{"formula": "KYF4", "sg": "R-3m", "xc": "LDA", "volume of the unit cell (hexagonal axes, 18 atoms) [Å³]": 263.2}
{"formula": "monoclinic Ir₂SnO₇", "sg": "C2/c, #15", "xc": "HSE06+D3", "unit cell volume [Å³]": 431.6, "number of formula units Z": 4, "volume per atom [Å³]": 10.79}
{"formula": "monoclinic Li₅In₃O₄", "sg": "C2/m, #12", "xc": "vdW-DF-cx", "unit cell volume (Z = 2) [Å³]": 364.7, "volume per atom [Å³]": 15.20}
{"formula": "vivianite (Fe₃(PO₄)₂·8H₂O)", "xc": "r2SCAN+U+rVV10", "cell volume [Å³]": 596.4, "number of formula units Z": 2}
{"formula": "hexagonal NaS", "sg": "P6₃/mmc, #194", "xc": "WC", "volume of the unit cell (4 atoms) [Å³]": 109.9, "volume per atom [Å³]": 27.47}
{"formula": "zinc-blende Si₀.₅Ge₀.₅", "sg": "F4̄3m, #216", "xc": "rSCAN", "unit cell volume (8 atoms) [Å³]": 171.2, "volume per atom [Å³]": 21.40}
{"formula": "MnCoNi10", "sg": "C2/m", "xc": "HSEsol", "volume of the conventional unit cell (Z = 2) [Å³]": 260.0}
{"formula": "tetragonal ZrSc₃", "sg": "I4/mmm, #139", "xc": "PBEsol", "unit-cell volume (8 atoms) [Å³]": 182.7, "volume per atom [Å³]": 22.84}
{"formula": "chalcopyrite MgSiP₂", "sg": "I4̄2d, #122", "xc": "r²SCAN", "cell volume V (16 atoms) [Å³]": 333.8}
{"formula": "monoclinic AlWMo₄", "sg": "C2/m, #12", "xc": "EAM (force field)", "conventional cell volume (Z = 2) [Å³]": 191.5, "volume per atom [Å³]": 15.96}
{"formula": "monoclinic V₅O₁₂", "sg": "C2, #5", "xc": "r2SCAN+U", "volume of the unit cell [Å³]": 1034, "number of atoms in the cell": 68}
{"formula": "orthorhombic Cd₂GaAlZn₄Ba₂", "sg": "Amm2, #38", "xc": "PBEsol", "unit cell volume [Å³]": 457.3, "number of formula units Z": 2, "volume per atom [Å³]": 22.86}
{"formula": "tetragonal InGd₂Ge₂", "sg": "P4/mbm, #127", "xc": "PBE", "volume of the conventional unit cell (10 atoms) [Å³]": 237.7, "volume per atom [Å³]": 23.77}
{"formula": "monoclinic ordered Tl₂In₁.₅Ga₀.₅C₃", "sg": "Pm, #6", "xc": "PBEsol", "volume of the conventional unit cell (14 atoms) [Å³]": 243.1}
{"formula": "orthorhombic SnSrBaO₄", "sg": "Cmcm, #63", "xc": "r²SCAN", "unit cell volume [Å³]": 440.1, "number of atoms in the cell": 28, "volume per atom [Å³]": 15.72}
{"formula": "rhombohedral AlGaP₂", "sg": "R3m, #160", "xc": "PBEsol", "cell volume (hexagonal axes) [Å³]": 243.5, "number of formula units Z": 3}